Calculated properties

compound & symmetry & theory & result \\
\hline
Sc$_{3}$Pd$_{4}$Ga & P4/mmm & r²SCAN & E_above_hull 50 meV per atom; cohesive energy E$_{c}$ 4.77 eV/atom; electronic density of states at the Fermi level N(E$_{F}$) 0.54 per eV per atom; Sommerfeld constant without mass enhancement 10.16 mJ/(mol K²); density ρ 7.73 g/cc \\
ordered HgTe$_{0.5}$S$_{0.5}$ & P$\bar{4}$m2 & r2SCAN+rVV10 & E_above_hull 53 meV per atom; cohesive energy E$_{c}$ 1.91 eV/atom; electronic density of states at the Fermi level N(E$_{F}$) 0.008 per eV per atom; Sommerfeld constant without mass enhancement 0.036 mJ/(mol K²); density ρ 7.76 g/cc; ΔH$_{f}$ (incl. SOC) -0.162 eV/atom \\
AgGaSiSe$_{4}$ & I$\bar{4}$ & r2SCAN+rVV10 & S$_{vib}$(50 K) 39.9 J/(mol K); S$_{vib}$(100 K) 100.1 J/(mol K); S$_{vib}$(200 K) 190.4 J/(mol K); S$_{vib}$(298 K) 252.7 J/(mol K); S$_{vib}$(600 K) 369.6 J/(mol K); S$_{vib}$(1000 K) 457.8 J/(mol K) \\
Sc$_{2}$TaFe$_{2}$ & Cmmm & PBEsol+DMFT & Sommerfeld parameter γ 8.875 mJ/(mol K²) \\
Ru$_{5}$Pt$_{7}$ & Cm & r²SCAN & E_above_hull 13 meV per atom; cohesive energy E$_{c}$ 5.96 eV/atom; electronic density of states at the Fermi level N(E$_{F}$) 0.88 per eV per atom; Sommerfeld constant without mass enhancement 25.0 mJ/(mol K²); density ρ 17.82 g/cc; ΔH$_{f}$ (incl. SOC) -0.012 eV/atom \\
TlTbSe$_{2}$ & R$\bar{3}$m & self-consistent phonons (a learned potential corrected by r2SCAN+rVV10, on DFT's structure as the potential relaxed it when warm) & SCPH phonon entropy S$_{ph}$(300 K) from an ML potential with an r²SCAN correction 184.4 J/(mol K); vibrational free energy F$_{vib}$ at room temperature (SCPH, r²SCAN-corrected ML potential) -64.6 meV per atom; equilibrium volume at room temperature (SCPH, r2SCAN-corrected MLIP) 29.05 Å³ per atom; anharmonicity score σ^A at room temperature from SCPH using an r2SCAN+rVV10-corrected MLIP 0.24 \\
YPt$_{3}$Ga$_{6}$ & P2$_{1}$/m & r²SCAN & E_above_hull 61 meV per atom; cohesive energy E$_{c}$ 4.56 eV/atom; electronic density of states at the Fermi level N(E$_{F}$) 0.31 per eV per atom; Sommerfeld constant without mass enhancement 7.4 mJ/(mol K²); density ρ 10.38 g/cc; ΔH$_{f}$ (incl. SOC) -0.725 eV/atom \\
TaFeNi$_{14}$ & P4/mmm & r²SCAN & E_above_hull 48 meV per atom; cohesive energy E$_{c}$ 4.93 eV/atom; electronic density of states at the Fermi level N(E$_{F}$) 1.14 per eV per atom; Sommerfeld constant without mass enhancement 43.0 mJ/(mol K²); density ρ 9.97 g/cc; ΔH$_{f}$ (incl. SOC) -0.073 eV/atom \\